Computed values

At the r2SCAN+rVV10 level, MoSe$_{6}$W$_{2}$ (space group P$\bar{6}$m2) (at 0.5 GPa) shows a volume of 21.1 Å3/atom.

At the DFT-r2SCAN level, Ag$_{3}$Ba$_{2}$Sn$_{6}$ (space group P$\bar{6}$2m) shows a mean Bader basin volume V$_{Bader}$ of Ba of 28.7 Å³, a mean Bader basin volume V$_{Bader}$ of Ag of 25.1 Å³ and a mean Bader basin volume V$_{Bader}$ of Sn of 30.0 Å³.

At the PBEsol+D3(BJ) level, AlAs$_{2}$Ga$_{2}$InSb$_{2}$ (space group Amm2) shows a mixing enthalpy with respect to Amm2 InGa$_{2}$AlSb$_{4}$ and Amm2 InGa$_{2}$AlAs$_{4}$ of 26.57 meV/atom.

According to r2SCAN+rVV10, a film of fcc Al(110) on orthorhombic MgSiN$_{2}$(010), fit 4 has a minimum distance across the interface d$_{min}$ of 1.83 angstrom and an interface dipole Δ of 0.799 eV.

According to DFT-PBEsol, YPd2Sn (space group Fm-3m) has a formation energy of -0.90 eV atom⁻¹.

At the DFT-r2SCAN level, AgCuAl2Te4 (space group I-4) shows a calculated density of 5.26 g cm⁻³, a decomposition energy (negative if stable) of 7 meV/atom and an E$_{coh}$ of 3.30 eV atom⁻¹.

According to r2SCAN+rVV10, bilayer SnP2S6 has an out-of-plane interlayer stiffness of 49.6 GPa/nm, an interlayer sliding stiffness of 12.5 GPa/nm and a vertical gap between the layers' outermost atomic centres of 3.21 angstrom.

At the r2SCAN with HSE06 band edges level, an O self-interstitial (O$_{\mathrm{i}}$) in Hf$_{7}$O$_{16}$Zr (space group P$\bar{1}$) (in the growth that favours it most) shows a defect formation enthalpy with the Fermi energy at midgap of 1.79 eV.

According to r2SCAN+rVV10, Ag$_{3}$Se$_{4}$TiTl (space group P$\bar{4}$3m) has a mean Bader basin volume V$_{Bader}$ of Tl of 35.5 Å³, a mean Bader basin volume V$_{Bader}$ of Ag of 24.7 Å³, a mean Bader basin volume V$_{Bader}$ of Ti of 10.8 Å³ and a mean Bader basin volume V$_{Bader}$ of Se of 33.1 Å³.

According to DFT-r2SCAN, a neutral Sr vacancy (V$_{\mathrm{Sr}}$) in IrN$_{3}$Sr$_{3}$ (space group P6$_{3}$/m) (28-atom cell) has a mean outward relaxation of the nearest neighbours around the defect of 0.172 angstrom and a greatest distance moved by any host atom of 0.389 angstrom.

According to DFT-r2SCAN, Hf$_{6}$NRu (space group P$\bar{1}$) has a density of states at the Fermi energy including spin-orbit interaction of 0.45 per eV per atom and an E$_{coh}$ (SOC) of 6.53 eV atom⁻¹.

At the DFT-r2SCAN level, Y2PtCu3 (space group Pmm2) shows a reflectance trough wavelength of 550 nm and a reflectance at the dip of 46 %.

According to DFT-r2SCAN, Li3BS3 (space group Pnma) has a formation energy of -1.18 eV atom⁻¹.

According to DFT-r2SCAN, Mg6AuZn5 (space group P2/m) has an interband contribution to ε$_{2}$ at 3 eV of 8.3 and an interband contribution to ε$_{2}$ at 5 eV of 1.7.

Experimentally, Sb2Se3 (orthorhombic, Pnma) has a band gap of 1.2 eV. According to r2SCAN+rVV10, Sb$_{2}$Se$_{3}$ (space group P2$_{1}$/c) has a computed band gap of 1.12 eV.

At the DFT-r2SCAN level, Ba2Mg6Zn (space group C2/m) shows an unscreened Drude plasma energy of 3.47 eV, a minimum principal-axis bare plasma energy ħω_p,min of 3.30 eV, a lowest plasmon energy of 9.32 eV, a −Re(ε)/Im(ε) at a wavelength of 633 nm of 0.86, a solar energy absorption of an opaque layer of 29 % and a visible transmittance T$_{vis}$ at a film thickness of 10 nm of 32 %.

According to r2SCAN+rVV10, C$_{4}$H$_{11}$NO$_{2}$ (space group P2$_{1}$/c) has an energy separation between the two highest valence bands of 0.07 eV.

At the DFT-r2SCAN level, As$_{2}$U (space group P4/nmm) shows an average Bader charge of U of 1.68 e and an average Bader charge of As of -0.84 e.

At the r2SCAN+rVV10 level, C$_{5}$H$_{4}$NO$_{3}$PSn (space group P2$_{1}$/c) shows a V$_{zz}$(P) of -0.85 ×10²¹ V/m² and a P-site field-gradient asymmetry parameter of 0.82.

At the DFT-r2SCAN level, FeNiGe (space group Cmcm) shows a largest atomic magnetic moment of 2.79 μB, a saturation magnetization of 0.00 T, a modulus of the electron spin polarization P(E$_{F}$) of 0.00 % and an energy advantage of parallel spin alignment over the best alternative arrangement of -50 meV per magnetic atom.

According to DFT-r2SCAN, Cu2Mg11O13 (space group C2/m) has a Cu a-axis RMS displacement at 298 K of 0.063 angstrom, an rms displacement of Cu along the b axis at 298 K of 0.063 angstrom, a root mean square atomic displacement (Cu, ∥ c, 298 K) of 0.071 angstrom, a Mg a-axis RMS displacement at 298 K of 0.066 angstrom, an rms displacement of Mg along the b axis at 298 K of 0.063 angstrom and a root mean square atomic displacement (Mg, ∥ c, 298 K) of 0.066 angstrom.

At the DFT-r2SCAN level, BaAl(PO4)2 (space group P-3m1) shows a saturation magnetization of 0.072 T and a spin polarisation at the Fermi level of -92 %.

At the r2SCAN+rVV10 level, Se$_{6}$Ti$_{2}$Zr (space group C2/m) shows an average Bader charge of Zr of 2.00 e, an average Bader charge of Ti of 1.73 e and an average Bader charge of Se of -0.91 e.

According to DFT-HSE06, LaSe$_{3}$Y (space group Pnma) has a computed E$_{g}$ (direct) of 1.22 eV and a computed band-gap energy (incl. SOC) of 1.12 eV.